DFT results

1. monoclinic TaMg$_{2}$N$_{3}$ (C2/c, monoclinic): HSE06 minimum first-shell distance around N 1.914 angstrom, maximum first-shell bond length around nitrogen 2.229 angstrom